DFT results

With r2SCAN, we obtain for NaCdPO4 in Pnma a vib. entropy (50 K) of 10.5 J/(mol K), a vib. entropy (100 K) of 39.2 J/(mol K), a vib. entropy (200 K) of 95.2 J/(mol K), a vib. entropy (298 K) of 140.0 J/(mol K), a vib. entropy (600 K) of 239.4 J/(mol K) and a vib. entropy (1000 K) of 322.0 J/(mol K). With r2SCAN, we obtain for double perovskite NdO6SbSr2 a vib. entropy (50 K) of 19 J/(mol K), a vib. entropy (100 K) of 68 J/(mol K), a vib. entropy (200 K) of 162 J/(mol K), a vib. entropy (298 K) of 237 J/(mol K), a vib. entropy (600 K) of 393 J/(mol K) and a vib. entropy (1000 K) of 515 J/(mol K). Calculations on Br8Ca3Eu in R-3m, No. 166 with r²SCAN+rVV10 yield a vib. entropy (50 K) of 97 J/(mol K), a vib. entropy (100 K) of 229 J/(mol K), a vib. entropy (200 K) of 409 J/(mol K), a vib. entropy (298 K) of 523 J/(mol K), a vib. entropy (600 K) of 730 J/(mol K) and a vib. entropy (1000 K) of 881 J/(mol K). With r²SCAN+U, we obtain for CrCuO6Sb in P4_2nm, No. 102 a vib. entropy (50 K) of 4.5 J/(mol K), a vib. entropy (100 K) of 26.1 J/(mol K), a vib. entropy (200 K) of 86.4 J/(mol K), a vib. entropy (298 K) of 144.9 J/(mol K), a vib. entropy (600 K) of 276.3 J/(mol K) and a vib. entropy (1000 K) of 384.3 J/(mol K). With r2SCAN, we obtain for CaN2Sr in C2/m, No. 12 a vib. entropy (50 K) of 6.8 J/(mol K), a vib. entropy (100 K) of 26.8 J/(mol K), a vib. entropy (200 K) of 68.0 J/(mol K), a vib. entropy (298 K) of 100.0 J/(mol K), a vib. entropy (600 K) of 162.8 J/(mol K) and a vib. entropy (1000 K) of 212.0 J/(mol K). Calculations on Ca2MoN3 in P-1, No. 2 with r2SCAN yield a vib. entropy (50 K) of 7.2 J/(mol K), a vib. entropy (100 K) of 31.8 J/(mol K), a vib. entropy (200 K) of 85.2 J/(mol K), a vib. entropy (298 K) of 127.8 J/(mol K), a vib. entropy (600 K) of 219.0 J/(mol K) and a vib. entropy (1000 K) of 291.6 J/(mol K). With r²SCAN+rVV10, we obtain for MgSe2Zn in Pmn2_1, No. 31 a vib. entropy (50 K) of 18.4 J/(mol K), a vib. entropy (100 K) of 50.0 J/(mol K), a vib. entropy (200 K) of 102.0 J/(mol K), a vib. entropy (298 K) of 137.6 J/(mol K), a vib. entropy (600 K) of 204.8 J/(mol K) and a vib. entropy (1000 K) of 255.2 J/(mol K). With r²SCAN+rVV10, we obtain for Br2Ca2CuO2 in I4/mmm, No. 139 a vib. entropy (50 K) of 19.6 J/(mol K), a vib. entropy (100 K) of 66.5 J/(mol K), a vib. entropy (200 K) of 148.4 J/(mol K), a vib. entropy (298 K) of 207.2 J/(mol K), a vib. entropy (600 K) of 321.3 J/(mol K) and a vib. entropy (1000 K) of 408.1 J/(mol K). Calculations on Nb3AsP6O24 in R3 with r2SCAN yield a vib. entropy (50 K) of 54 J/(mol K), a vib. entropy (100 K) of 160 J/(mol K), a vib. entropy (200 K) of 384 J/(mol K), a vib. entropy (298 K) of 581 J/(mol K), a vib. entropy (600 K) of 1034 J/(mol K) and a vib. entropy (1000 K) of 1428 J/(mol K). With r²SCAN+U, we obtain for orthorhombic O3SmV a vib. entropy (50 K) of 6.0 J/(mol K), a vib. entropy (100 K) of 22.5 J/(mol K), a vib. entropy (200 K) of 62.0 J/(mol K), a vib. entropy (298 K) of 97.0 J/(mol K), a vib. entropy (600 K) of 173.0 J/(mol K) and a vib. entropy (1000 K) of 234.5 J/(mol K). Calculations on CeFeGe3 in I4mm with r2SCAN yield a vib. entropy (50 K) of 18.5 J/(mol K), a vib. entropy (100 K) of 61.5 J/(mol K), a vib. entropy (200 K) of 129.5 J/(mol K), a vib. entropy (298 K) of 175.5 J/(mol K), a vib. entropy (600 K) of 260.0 J/(mol K) and a vib. entropy (1000 K) of 323.0 J/(mol K). With r2SCAN, we obtain for pyrochlore Cd2O7Sb2 a vib. entropy (50 K) of 18 J/(mol K), a vib. entropy (100 K) of 62 J/(mol K), a vib. entropy (200 K) of 153 J/(mol K), a vib. entropy (298 K) of 230 J/(mol K), a vib. entropy (600 K) of 394 J/(mol K) and a vib. entropy (1000 K) of 528 J/(mol K). Calculations on Cl5Cs3Zn in I4/mcm, No. 140 with r²SCAN+rVV10 yield a vib. entropy (50 K) of 90.0 J/(mol K), a vib. entropy (100 K) of 195.3 J/(mol K), a vib. entropy (200 K) of 330.3 J/(mol K), a vib. entropy (298 K) of 414.9 J/(mol K), a vib. entropy (600 K) of 568.8 J/(mol K) and a vib. entropy (1000 K) of 683.1 J/(mol K). Calculations on Ag3LaP2S8 in C2/c, No. 15 with r2SCAN yield a vib. entropy (50 K) of 78 J/(mol K), a vib. entropy (100 K) of 185 J/(mol K), a vib. entropy (200 K) of 350 J/(mol K), a vib. entropy (298 K) of 466 J/(mol K), a vib. entropy (600 K) of 694 J/(mol K) and a vib. entropy (1000 K) of 869 J/(mol K). Calculations on S3TeZr2 in C2/m, No. 12 with r²SCAN+rVV10 yield a vib. entropy (50 K) of 21.0 J/(mol K), a vib. entropy (100 K) of 61.8 J/(mol K), a vib. entropy (200 K) of 136.2 J/(mol K), a vib. entropy (298 K) of 189.0 J/(mol K), a vib. entropy (600 K) of 288.6 J/(mol K) and a vib. entropy (1000 K) of 364.2 J/(mol K). With r²SCAN+U, we obtain for MgO4V2 in Cm, No. 8 a vib. entropy (50 K) of 2.8 J/(mol K), a vib. entropy (100 K) of 16.8 J/(mol K), a vib. entropy (200 K) of 63.0 J/(mol K), a vib. entropy (298 K) of 107.8 J/(mol K), a vib. entropy (600 K) of 211.4 J/(mol K) and a vib. entropy (1000 K) of 296.1 J/(mol K). With r²SCAN+U, we obtain for double perovskite FeO6SbSr2 in P2_1/c, No. 14 a vib. entropy (50 K) of 14 J/(mol K), a vib. entropy (100 K) of 57 J/(mol K), a vib. entropy (200 K) of 147 J/(mol K), a vib. entropy (298 K) of 220 J/(mol K), a vib. entropy (600 K) of 374 J/(mol K) and a vib. entropy (1000 K) of 497 J/(mol K). Calculations on NaMgSb in P4/nmm with r²SCAN+rVV10 yield a vib. entropy (50 K) of 14.7 J/(mol K), a vib. entropy (100 K) of 42.6 J/(mol K), a vib. entropy (200 K) of 84.6 J/(mol K), a vib. entropy (298 K) of 112.5 J/(mol K), a vib. entropy (600 K) of 163.2 J/(mol K) and a vib. entropy (1000 K) of 201.3 J/(mol K). With r²SCAN+U, we obtain for B2Ba2CoO6 in C2/m, No. 12 a vib. entropy (50 K) of 21 J/(mol K), a vib. entropy (100 K) of 68 J/(mol K), a vib. entropy (200 K) of 158 J/(mol K), a vib. entropy (298 K) of 229 J/(mol K), a vib. entropy (600 K) of 381 J/(mol K) and a vib. entropy (1000 K) of 509 J/(mol K). With r2SCAN, we obtain for cubic CdO2 in Pa-3, No. 205 a vib. entropy (50 K) of 6.6 J/(mol K), a vib. entropy (100 K) of 21.3 J/(mol K), a vib. entropy (200 K) of 49.8 J/(mol K), a vib. entropy (298 K) of 72.3 J/(mol K), a vib. entropy (600 K) of 118.2 J/(mol K) and a vib. entropy (1000 K) of 155.1 J/(mol K). With r2SCAN, we obtain for Cs2F4OTi in Cmcm, No. 63 a vib. entropy (50 K) of 56.0 J/(mol K), a vib. entropy (100 K) of 122.4 J/(mol K), a vib. entropy (200 K) of 216.8 J/(mol K), a vib. entropy (298 K) of 281.6 J/(mol K), a vib. entropy (600 K) of 409.6 J/(mol K) and a vib. entropy (1000 K) of 508.8 J/(mol K). With r²SCAN+U+rVV10, we obtain for O1-CoO2 in P-3m1 a vib. entropy (50 K) of 1.8 J/(mol K), a vib. entropy (100 K) of 6.9 J/(mol K), a vib. entropy (200 K) of 22.2 J/(mol K), a vib. entropy (298 K) of 39.0 J/(mol K), a vib. entropy (600 K) of 80.7 J/(mol K) and a vib. entropy (1000 K) of 116.4 J/(mol K). With r2SCAN, we obtain for InO6Y3 in Cmc2_1, No. 36 a vib. entropy (50 K) of 13 J/(mol K), a vib. entropy (100 K) of 51 J/(mol K), a vib. entropy (200 K) of 137 J/(mol K), a vib. entropy (298 K) of 210 J/(mol K), a vib. entropy (600 K) of 364 J/(mol K) and a vib. entropy (1000 K) of 487 J/(mol K). Calculations on Ag2GaMnSe4 in I-4, No. 82 with r²SCAN+rVV10 yield a vib. entropy (50 K) of 66.4 J/(mol K), a vib. entropy (100 K) of 144.8 J/(mol K), a vib. entropy (200 K) of 258.4 J/(mol K), a vib. entropy (298 K) of 332.8 J/(mol K), a vib. entropy (600 K) of 468.8 J/(mol K) and a vib. entropy (1000 K) of 570.4 J/(mol K). Calculations on Hg2Se3Zn in Cc, No. 9 with r²SCAN+rVV10 yield a vib. entropy (50 K) of 69.0 J/(mol K), a vib. entropy (100 K) of 132.6 J/(mol K), a vib. entropy (200 K) of 221.4 J/(mol K), a vib. entropy (298 K) of 277.8 J/(mol K), a vib. entropy (600 K) of 380.4 J/(mol K) and a vib. entropy (1000 K) of 456.6 J/(mol K). Calculations on Pt2S3 in R-3m with r²SCAN+rVV10 yield a vib. entropy (50 K) of 11.0 J/(mol K), a vib. entropy (100 K) of 37.5 J/(mol K), a vib. entropy (200 K) of 91.5 J/(mol K), a vib. entropy (298 K) of 133.0 J/(mol K), a vib. entropy (600 K) of 214.5 J/(mol K) and a vib. entropy (1000 K) of 277.0 J/(mol K). Calculations on Mg2O3V in Immm, No. 71 with r²SCAN+U yield a vib. entropy (50 K) of 1.2 J/(mol K), a vib. entropy (100 K) of 10.2 J/(mol K), a vib. entropy (200 K) of 48.0 J/(mol K), a vib. entropy (298 K) of 87.6 J/(mol K), a vib. entropy (600 K) of 177.0 J/(mol K) and a vib. entropy (1000 K) of 250.2 J/(mol K). With r²SCAN+rVV10, we obtain for As4Th3 in I-43d, No. 220 a vib. entropy (50 K) of 32.9 J/(mol K), a vib. entropy (100 K) of 102.2 J/(mol K), a vib. entropy (200 K) of 204.4 J/(mol K), a vib. entropy (298 K) of 270.2 J/(mol K), a vib. entropy (600 K) of 389.9 J/(mol K) and a vib. entropy (1000 K) of 478.8 J/(mol K). With r2SCAN, we obtain for KLiO in Cmce a vib. entropy (50 K) of 7.2 J/(mol K), a vib. entropy (100 K) of 23.1 J/(mol K), a vib. entropy (200 K) of 51.3 J/(mol K), a vib. entropy (298 K) of 73.5 J/(mol K), a vib. entropy (600 K) of 120.0 J/(mol K) and a vib. entropy (1000 K) of 156.9 J/(mol K). With r2SCAN, we obtain for BeGeP2 in I-42d a vib. entropy (50 K) of 3.6 J/(mol K), a vib. entropy (100 K) of 17.2 J/(mol K), a vib. entropy (200 K) of 48.8 J/(mol K), a vib. entropy (298 K) of 77.2 J/(mol K), a vib. entropy (600 K) of 138.0 J/(mol K) and a vib. entropy (1000 K) of 187.2 J/(mol K). Calculations on CaCd2 in Imma, No. 74 with r2SCAN yield a vib. entropy (50 K) of 24.3 J/(mol K), a vib. entropy (100 K) of 60.0 J/(mol K), a vib. entropy (200 K) of 106.8 J/(mol K), a vib. entropy (298 K) of 135.6 J/(mol K), a vib. entropy (600 K) of 187.2 J/(mol K) and a vib. entropy (1000 K) of 225.3 J/(mol K). With r²SCAN+U, we obtain for B3CaCrO7 in Cmme, No. 67 a vib. entropy (50 K) of 4 J/(mol K), a vib. entropy (100 K) of 22 J/(mol K), a vib. entropy (200 K) of 73 J/(mol K), a vib. entropy (298 K) of 130 J/(mol K), a vib. entropy (600 K) of 277 J/(mol K) and a vib. entropy (1000 K) of 413 J/(mol K).